DFT results

Calculations on CaCrB₄ in Cmmm with r²SCAN yield a volume of the unit cell of 239.8 Å³ and a number of formula units Z of 4.
With r2SCAN+rVV10, we obtain for quaternary Heusler TiFeCoAl a unit cell volume (16 atoms) of 189.9 Å³ and a volume per atom of 11.87 Å³.
Calculations on PbTiO₂Te in I4mm with PET-OMAD-S (machine-learned potential) yield a conventional cell volume of 171.3 Å³, a number of formula units Z of 2 and a volume per atom of 17.13 Å³.
With r²SCAN, we obtain for Zr3Co2Au3 in P-62m a volume of the conventional unit cell of 138.4 Å³, a number of formula units Z of 1 and a volume per atom of 17.30 Å³.
Calculations on Na₃LaP₂ in P-3m1 with r²SCAN yield a unit cell volume of 134.8 Å³ and a number of atoms in the cell of 6.
With PBEsol, we obtain for Zn₄SiGeO₈ in F-43m a cell volume V (56 atoms) of 559.9 Å³ and a volume per atom of 9.998 Å³.
With PET-OMAD-S (machine-learned potential), we obtain for Ti2NbIr in Ama2 a cell volume V of 251.3 Å³ and a number of formula units Z of 4.
With r²SCAN, we obtain for Hf₂NbRh in P4/mmm a unit cell volume of 73.88 Å³, a number of formula units Z of 1 and a volume per atom of 18.47 Å³.
With r2SCAN+rVV10, we obtain for C₅H₁₂N₈O₈ in I-4 a unit-cell volume (Z = 2) of 547.8 Å³.
With r²SCAN, we obtain for Rh₃Ni₃Ru₂Al₈ in P4mm a conventional cell volume (16 atoms) of 202.9 Å³.
With PBE, we obtain for TiVO₄ in I-4m2 a volume of the conventional unit cell of 135.9 Å³, a number of formula units Z of 2 and a volume per atom of 11.33 Å³.
Calculations on B1 ZrN with LDA yield a unit cell volume of 92.67 Å³, a number of atoms in the cell of 8 and a volume per atom of 11.58 Å³.